DFT results

## C4Mn3O12Tl [R32]
r2SCAN+U results
N_6s(E_F) of Tl in states/(eV·Tl atom): 0.058
N_6p(E_F) of Tl in states/(eV·Tl atom): 0.001
N_3d(E_F) of Mn in states/(eV·Mn atom): 0.12
N_2p(E_F) of C in states/(eV·C atom): 0.003
N_2p(E_F) of O in states/(eV·O atom): 0.042